First-principles data

Q: What does r2SCAN give for Li$_4$Cu$_3$CrO$_8$ (space group R$\bar{3}$m, #166)?
A: The Cr–O nearest-neighbor distance is 1.96 Å, the Cu–O nearest-neighbor distance is 2.00 Å and the Li–O nearest-neighbor distance is 2.10 Å.

Task: estimate the r2SCAN result for the (0001) surface of BaCuP (space group P63/mmc) (ending in half a plane of Ba over CuP).
Answer: γ$_{surf}$ 0.9 J/m2